According to DD-RSH-CAM, a tungsten substitutional on zirconium (W_Zr) in ZrO2 (zirconia) (space group Pca21, #29) (remark: further charges may be stable) has a zero phonon line (hole capture at charge +1) of 3.37 eV, a relaxation energy (hole capture at charge +1) of 1.09 eV, a mean phonon energy (hole capture at charge +1) of 77 meV and a lower bound on the Huang Rhys factor (hole capture at charge +1) of 14.1. At the r2SCAN with HSE06 band edges level, a sulfur substitutional on fluorine (S_F) in SrZrF6 (strontium hexafluorozirconate) (space group Cmme, #67) (8m site at (0, 0.08, 0.15)) (remark: further charges may be stable) shows a zero phonon line (electron capture at charge 0) of 4.42 eV, a relaxation energy (electron capture at charge 0) of 1.83 eV, a mean phonon energy (electron capture at charge 0) of 42 meV, a lower bound on the Huang Rhys factor (electron capture at charge 0) of 43.9 and an emission peak if radiative (electron capture at charge 0) of 2.59 eV. According to r2SCAN+rVV10 with HSE06 band edges, a zirconium substitutional on dysprosium (Zr_Dy) in DyAl3Cl12 (space group P3112, #151) has a zero phonon line (electron capture at charge +1) of 3.15 eV, a relaxation energy (electron capture at charge +1) of 0.59 eV, a mean phonon energy (electron capture at charge +1) of 40 meV, a lower bound on the Huang Rhys factor (electron capture at charge +1) of 14.9, a classical barrier to nonradiative capture (electron capture at charge +1) of 2.74 eV and an emission peak if radiative (electron capture at charge +1) of 2.55 eV. At the r2SCAN with HSE06 band edges level, a nitrogen substitutional on oxygen (N_O) in Na2BeSiO4 (space group P21/c, #14) (4e site (0.44, 0.17, 0.93)) (remark: further charges may be stable) shows a zero phonon line (electron capture at charge 0) of 3.42 eV, a relaxation energy (electron capture at charge 0) of 1.34 eV, a mean phonon energy (electron capture at charge 0) of 97 meV, a lower bound on the Huang Rhys factor (electron capture at charge 0) of 13.8, a classical barrier to nonradiative capture (electron capture at charge 0) of 0.81 eV and an emission peak if radiative (electron capture at charge 0) of 2.08 eV. According to DD-RSH-CAM, a potassium substitutional on gallium (K_Ga) in zinc blende gallium arsenide (remark: further charges may be stable) has a zero phonon line (electron capture at charge 0) of 0.82 eV and a mean phonon energy (electron capture at charge 0) of 19 meV. According to r2SCAN with HSE06 band edges, N on O's site in BaZn3Sn4O12 (space group Im-3) has a zero phonon line (hole capture at charge -1) of 2.14 eV. According to r2SCAN+rVV10 with HSE06 band edges, a missing sulfur atom (v_S) in ScInS3 (space group Cmc21, #36) (on the 4a site, fractional coordinates 0, 0.27, 0.27) (remark: further charges may be stable) has a zero phonon line (hole capture at charge +1) of 1.72 eV and a relaxation energy (hole capture at charge +1) of 1.78 eV. At the r2SCAN with HSE06 band edges level, Si on Be's site in BeCdSi2P4 (space group I-4) (remark: further charges may be stable) shows a zero phonon line (hole capture at charge +1) of 1.22 eV, a relaxation energy (hole capture at charge +1) of 0.31 eV, a mean phonon energy (hole capture at charge +1) of 40 meV, a lower bound on the Huang Rhys factor (hole capture at charge +1) of 7.6, a classical barrier to nonradiative capture (hole capture at charge +1) of 0.68 eV and an emission peak if radiative (hole capture at charge +1) of 0.91 eV. At the r2SCAN with HSE06 band edges level, a carbon substitutional on nitrogen (C_N) in pyrite-type SiN2 shows a zero phonon line (electron capture at charge 0) of 5.42 eV, a relaxation energy (electron capture at charge 0) of 0.67 eV, a mean phonon energy (electron capture at charge 0) of 100 meV, a lower bound on the Huang Rhys factor (electron capture at charge 0) of 6.7 and an emission peak if radiative (electron capture at charge 0) of 4.75 eV. At the r2SCAN with HSE06 band edges level, N on O's site in β-Sr2SiO4 (space group P21/c) (site 4e at 0.29 0.0 0.57) shows a zero phonon line (electron capture at charge 0) of 3.35 eV, a relaxation energy (electron capture at charge 0) of 1.40 eV, a mean phonon energy (electron capture at charge 0) of 62 meV, a lower bound on the Huang Rhys factor (electron capture at charge 0) of 22.6, a classical barrier to nonradiative capture (electron capture at charge 0) of 0.69 eV and an emission peak if radiative (electron capture at charge 0) of 1.96 eV. According to r2SCAN with HSE06 band edges, a chlorine substitutional on oxygen (Cl_O) in AlVO4 (aluminum vanadate) (space group C2/m, #12) (on the 4i (0.14, 0, 0.01) site) (remark: further charges may be stable) has a zero phonon line (hole capture at charge 0) of 2.56 eV, a relaxation energy (hole capture at charge 0) of 0.49 eV, a mean phonon energy (hole capture at charge 0) of 91 meV, a lower bound on the Huang Rhys factor (hole capture at charge 0) of 5.4, a classical barrier to nonradiative capture (hole capture at charge 0) of 2.16 eV and an emission peak if radiative (hole capture at charge 0) of 2.06 eV. According to r2SCAN with HSE06 band edges, F on O's site in Ba2YTaO6 (space group I4/m) (site 8h at 0.24 0.29 0) (remark: further charges may be stable) has a zero phonon line (hole capture at charge 0) of 4.88 eV. At the r2SCAN+rVV10 with HSE06 band edges level, the titanium self-interstitial (Ti_i) in alpha-titanium nitride bromide (space group Pmmn, #59) (remark: further charges may be stable) shows a zero phonon line (hole capture at charge +3) of 1.20 eV, a relaxation energy (hole capture at charge +3) of 0.55 eV, a mean phonon energy (hole capture at charge +3) of 50 meV, a lower bound on the Huang Rhys factor (hole capture at charge +3) of 11.0 and an emission peak if radiative (hole capture at charge +3) of 0.65 eV. At the r2SCAN+rVV10 with HSE06 band edges level, a silicon substitutional on sulfur (Si_S) in 2H-tungsten disulfide shows a zero phonon line (hole capture at charge -2) of 1.23 eV, a relaxation energy (hole capture at charge -2) of 0.16 eV, a mean phonon energy (hole capture at charge -2) of 38 meV, a lower bound on the Huang Rhys factor (hole capture at charge -2) of 4.1, a classical barrier to nonradiative capture (hole capture at charge -2) of 1.85 eV and an emission peak if radiative (hole capture at charge -2) of 1.08 eV. According to r2SCAN with HSE06 band edges, S vacancy in CuZn3InS5 (space group P1) (site 1a at 0.37 0.2 0.4) (remark: further charges may be stable) has a zero phonon line (hole capture at charge +1) of 1.40 eV and a classical barrier to nonradiative capture (hole capture at charge +1) of 0.02 eV. According to r2SCAN+rVV10 with HSE06 band edges, Mg on Ga's site in In2GaF5 (space group C2/c) (remark: further charges may be stable) has a zero phonon line (electron capture at charge 0) of 1.88 eV, a relaxation energy (electron capture at charge 0) of 1.15 eV, a mean phonon energy (electron capture at charge 0) of 33 meV, a lower bound on the Huang Rhys factor (electron capture at charge 0) of 34.5, a classical barrier to nonradiative capture (electron capture at charge 0) of 0.12 eV and an emission peak if radiative (electron capture at charge 0) of 0.74 eV.